DFT results

Task: estimate the DFT-HSE06 result for amorphous Te53Ge24Sb23 (remark: a learned potential made the glass).
Answer: calculated gap without tail states 1.171 eV

Q: What does DFT-HSE06 give for amorphous Se34.8Te32.2Ge19As14 (remark: a learned potential made the glass)?
A: The calculated gap without tail states is 1.683 eV.

Q: What does DFT-HSE06 give for amorphous Se45.6As38Sb9S7.4 (remark: a learned potential made the glass)?
A: The calculated gap without tail states is 2.105 eV.